## Li3Cr2HfS6 (C2/m)
r²SCAN results
density of states at the Fermi level: 0.42 per eV per atom

## AlV2O4 (Fd-3m), (100) surface
r²SCAN results
vacuum work function: 4.1 eV

## C6H3Cl3 (C2/c)
r2SCAN+D3(BJ) results
hole conductivity effective mass (directional harmonic mean): 1.952 mₑ

## orthorhombic silicon(IV) selenide, (110) slab, outermost layer Se, subsurface Se and 2 Si
r2SCAN+rVV10 results
surface energy σ: 0.1 J m-2